Formula, Symmetry, Method, Result
PaO(IO4), P21, HSE06, theoretical smallest direct gap 4.31 eV; theoretical SOC-corrected band gap 3.96 eV
NaLiF2, Pna21, r²SCAN, volume per atom 10.4 A^3/atom